{"compound": "LaP5", "space_group": "P21/m", "method": "r2SCAN meta-GGA", "m*_DOS (electrons) [m0]": 0.66, "300 K effective density of conduction-band states NC [per cm³]": 1.4e+19, "ΔE to next CB [eV]": 0.67, "effective mass (holes) [m0]": 0.79, "valence-band density-of-states effective mass [m0]": 1.1, "300 K effective density of valence-band states NV [per cm³]": 2.9e+19}
{"compound": "half-Heusler BiPdLa", "system": "Te substitutional on Bi, in the growth that favours it most", "method": "r2SCAN+rVV10 with HSE06 band edges", "formation energy in the +1 charge state with the Fermi level at the valence band maximum [eV]": 0.12, "formation energy in the 0 charge state with the Fermi level at the valence band maximum [eV]": 0.59}
{"compound": "CoY2Ca", "space_group": "C2/m, monoclinic", "method": "r2SCAN meta-GGA", "magnetization M [μB per atom]": 0.00}
{"compound": "NaCaYCdF8", "space_group": "I-4m2", "method": "r2SCAN meta-GGA", "calculated band gap Eg [eV]": 6.05}
{"compound": "Pt4YLaGe4", "space_group": "P4mm, tetragonal", "method": "r2SCAN meta-GGA", "plasma frequency ωp [eV]": 4.58, "√⟨v_F²⟩ [×10⁵ m/s]": 5.49, "interconnect figure of merit ρλ [×10⁻¹⁶ Ω m²]": 13.7, "min. plasma freq. [eV]": 2.39, "highest plasma frequency ωp in any direction [eV]": 5.35, "product of bulk resistivity and mean free path (ρ0λ) along the optimal axis [×10⁻¹⁶ Ω m²]": 10.2}
{"compound": "Ir3Th7", "space_group": "P63mc, hexagonal", "system": "(10-11) face, terminated by Ir over 2 Th (out of 3 Th) and 2 Th", "method": "r2SCAN meta-GGA", "WF [eV]": 3.12}
{"compound": "β-Ga2O3(001) contacted by CoGa", "method": "r2SCAN meta-GGA", "specific interfacial energy [J/m^2]": 0.97}
{"compound": "Ba5Ta4O15", "space_group": "P-3m1", "system": "temperature: 300", "method": "Boltzmann equation in the hybrid HSE06", "average lattice thermal conductivity at 300 K from the Boltzmann transport equation (HSE06) [W/m·K]": 2.66, "lowest directional lattice thermal conductivity at 300 K from the Boltzmann transport equation with HSE06 [W/m·K]": 1.81, "lattice thermal conductivity anisotropy ratio κ_max/κ_min at 300 K (BTE, HSE06)": 1.70, "phonon ⟨Γ/ω⟩ at 300 K (HSE06, BTE) [%]": 2.30, "ratio of coherences' conductivity κC to total lattice thermal conductivity at 300 K (Boltzmann equation, HSE06) [%]": 17.44}
{"compound": "Sr3BiP", "space_group": "Pnma", "method": "r2SCAN with spin–orbit coupling", "valence-band spin-splitting energy [meV]": 0.00, "valence-band spin-splitting strength αv [eV Å]": 0.00, "SOC-induced conduction-band spin splitting [meV]": 0.00, "coefficient α of the linear-in-k spin splitting in the conduction band [eV Å]": 0.00}
{"compound": "In2Ru", "space_group": "Fddd, orthorhombic", "method": "r2SCAN meta-GGA", "volume [Å³/atom]": 18.4}
{"compound": "NaO2F2", "space_group": "P-1, triclinic", "method": "HSE06 hybrid DFT", "highest O on-site moment magnitude within atom-centered spheres [μ_B]": 0.31}
{"compound": "In0.1875Ga0.8125Sb/AlSb on GaSb(001)", "method": "HSE06 with spin–orbit coupling", "conduction band offset Ec(AlSb) − Ec(In0.1875Ga0.8125Sb) [eV]": 0.520, "valence band offset Ev(In0.1875Ga0.8125Sb) − Ev(AlSb) [eV]": 0.511, "calculated bandgap of In0.1875Ga0.8125Sb [eV]": 0.425, "calculated bandgap of AlSb [eV]": 1.456}
{"compound": "Pd4Se", "space_group": "P-421c, tetragonal", "method": "rMS-RPBEl", "remark": "doubtful: it includes the strain energy of another functional's geometry", "formation energy per atom [eV/atom]": -0.13}
{"compound": "M-TaYO4", "space_group": "C2/c, monoclinic", "system": "Cu substitutional on Ta, 25% Cu", "method": "HSE06 hybrid DFT", "remark": "doubtful: the cells may differ in a second way, such as a distortion that only some of them made, so their differences needn't come from the stated change", "calculated occupied-unoccupied gap [eV]": 2.299}
{"compound": "InNiNa2O4", "space_group": "P2/m, monoclinic", "method": "r2SCAN+U", "Ni magnetic moment [μ_B]": 1.12}
{"compound": "Ti1.5Nb0.5GaC", "space_group": "P63/mmc", "system": "random alloy", "method": "r2SCAN meta-GGA", "mixing energy [meV atom⁻¹]": -15.5, "regular-solution coefficient of the mixing energy [eV per shared site]": -0.166, "D_calc [g/cm3]": 6.01, "(V − V_Vegard)/V_Vegard [%]": -0.1}